First-principles data

r²SCAN predicts that Na2MgGeO4 (Pc) has an E<sub>hull</sub> of 0.0 meV per atom, a cohesive energy E<sub>c</sub> of 4.60 eV atom⁻¹ and a ρ of 3.22 g/cm³.

r²SCAN gives the holmium thulium nitride Ho<sub>3</sub>Tm<sub>5</sub>N<sub>8</sub> (R-3m, rhombohedral) (remark: 4f levels left out) an E<sub>hull</sub> of 4 meV per atom and a ρ of 10.84 g/cm³.

r²SCAN gives Cs2SrAs2O7 (C2/c) an E<sub>hull</sub> of 0.0 meV per atom, a cohesive energy E<sub>c</sub> of 4.46 eV atom⁻¹ and a ρ of 4.52 g/cm³.

r2SCAN+rVV10 predicts that KCmS<sub>2</sub> (R-3m, rhombohedral) has an E<sub>hull</sub> of 0.0 meV per atom, a cohesive energy E<sub>c</sub> of 4.88 eV atom⁻¹, a ρ of 5.47 g/cm³, a total magnetization of 0.00 μB per formula unit and a ΔH<sub>f</sub> (incl. SOC) of -2.065 eV atom⁻¹.

r2SCAN+U+rVV10 gives the rubidium tin vanadium iodide Rb<sub>2</sub>SnVI<sub>6</sub> (Fm-3m, cubic) an E<sub>hull</sub> of 82 meV per atom, a ρ of 4.40 g/cm³ and a ΔH<sub>f</sub> (incl. SOC) of -0.990 eV atom⁻¹.

r2SCAN+rVV10 predicts that Re2SeS3 (P-1) has an E<sub>hull</sub> of 3 meV per atom, a cohesive energy E<sub>c</sub> of 5.27 eV atom⁻¹, a ρ of 7.93 g/cm³ and a ΔH<sub>f</sub> (incl. SOC) of -0.590 eV atom⁻¹.

r²SCAN predicts that the cesium silver fluoride Cs<sub>3</sub>AgF<sub>5</sub> (P4/mbm, tetragonal) has an E<sub>hull</sub> of 41 meV per atom, a cohesive energy E<sub>c</sub> of 3.44 eV atom⁻¹ and a ρ of 4.75 g/cm³.

r²SCAN gives RbHSO4 (P21/c) an E<sub>hull</sub> of 0.0 meV per atom, a cohesive energy E<sub>c</sub> of 4.15 eV atom⁻¹ and a ρ of 2.95 g/cm³. In experiments on it, the density is 2.9 g/cm³.

r²SCAN gives LaBiO2S (P21/m) an E<sub>hull</sub> of 43 meV per atom, a cohesive energy E<sub>c</sub> of 5.20 eV atom⁻¹, a ρ of 6.72 g/cm³ and a ΔH<sub>f</sub> (incl. SOC) of -2.138 eV atom⁻¹.

r2SCAN+rVV10 gives the rubidium barium bromide Rb<sub>2</sub>Ba<sub>3</sub>Br<sub>8</sub> (C2/m, monoclinic) an E<sub>hull</sub> of 114 meV per atom, a cohesive energy E<sub>c</sub> of 3.82 eV atom⁻¹ and a ρ of 3.37 g/cm³.

r²SCAN predicts that the barium calcium protactinium nitride Ba<sub>3</sub>CaPa<sub>2</sub>N<sub>6</sub> (C2/m, monoclinic) has an E<sub>hull</sub> of 27 meV per atom, a cohesive energy E<sub>c</sub> of 5.50 eV atom⁻¹, a ρ of 7.54 g/cm³ and a ΔH<sub>f</sub> (incl. SOC) of -1.378 eV atom⁻¹.

r2SCAN+U+rVV10 predicts that potassium hexachloromanganate(II) (Im-3m, cubic) has an E<sub>hull</sub> of 65 meV per atom and a ρ of 2.07 g/cm³. In the lab, K4MnCl6 (chloromanganokalite, R-3c) shows a density of 2.31 g/cm³ (single crystal, natural mineral, specific gravity).

r2SCAN+rVV10 gives C<sub>14</sub>H<sub>21</sub>NO<sub>3</sub>Si (P-1, triclinic) an E<sub>hull</sub> of 315 meV per atom, a cohesive energy E<sub>c</sub> of 4.54 eV atom⁻¹ and a ρ of 1.26 g/cm³.

r2SCAN+U predicts that the rubidium thallium neptunium oxide Rb<sub>2</sub>TlNp<sub>2</sub>O<sub>7</sub> (P-1, triclinic) has an E<sub>hull</sub> of 42 meV per atom and a ρ of 7.50 g/cm³.

r2SCAN+rVV10 predicts that LiHgInBr4 (C2/m) has an E<sub>hull</sub> of 125 meV per atom, a cohesive energy E<sub>c</sub> of 2.51 eV atom⁻¹, a ρ of 4.61 g/cm³ and a ΔH<sub>f</sub> (incl. SOC) of -0.932 eV atom⁻¹.

r2SCAN+rVV10 predicts that the cesium sodium chloride Cs<sub>5</sub>NaCl<sub>6</sub> (C2/m, monoclinic) has an E<sub>hull</sub> of 73 meV per atom, a cohesive energy E<sub>c</sub> of 3.31 eV atom⁻¹ and a ρ of 3.31 g/cm³.

r2SCAN+rVV10 gives Rb6MgBr8 (Fm-3m) an E<sub>hull</sub> of 37 meV per atom, a cohesive energy E<sub>c</sub> of 3.15 eV atom⁻¹ and a ρ of 3.20 g/cm³.

r2SCAN+U predicts that the rubidium cerium cobalt oxide RbCeCoO<sub>4</sub> (P2<sub>1</sub>/m, monoclinic) has an E<sub>hull</sub> of 134 meV per atom and a ρ of 4.90 g/cm³.

r2SCAN+rVV10 gives C<sub>16</sub>H<sub>12</sub>N<sub>8</sub>S<sub>2</sub> (P-1, triclinic) an E<sub>hull</sub> of 275 meV per atom, a cohesive energy E<sub>c</sub> of 5.06 eV atom⁻¹ and a ρ of 1.65 g/cm³.

r2SCAN+U predicts that the lithium manganese fluoride LiMn<sub>2</sub>F<sub>7</sub> (C2/c, monoclinic) has an E<sub>hull</sub> of 13 meV per atom.

r²SCAN predicts that Ba<sub>2</sub>Ge<sub>5</sub>Si<sub>3</sub>O<sub>18</sub> (P-6, hexagonal) has an E<sub>hull</sub> of 12 meV per atom, a cohesive energy E<sub>c</sub> of 5.64 eV atom⁻¹ and a ρ of 4.43 g/cm³.

r2SCAN+U gives Mn2Ge2O7 (C2/m) an E<sub>hull</sub> of 85 meV per atom and a ρ of 4.73 g/cm³.

r2SCAN+rVV10 gives cesium hexachlorogermanate (Fm-3m, cubic) an E<sub>hull</sub> of 0.0 meV per atom, a cohesive energy E<sub>c</sub> of 3.24 eV atom⁻¹ and a ρ of 3.50 g/cm³. In experiments on it, the density is 3.45 g/cm³ ((NH4)2PtCl6 type, single crystal).

r2SCAN+rVV10 predicts that Pb<sub>3</sub>Br<sub>5</sub>Cl (C2/m, monoclinic) has an E<sub>hull</sub> of 69 meV per atom, a cohesive energy E<sub>c</sub> of 3.06 eV atom⁻¹, a ρ of 5.33 g/cm³ and a ΔH<sub>f</sub> (incl. SOC) of -0.963 eV atom⁻¹.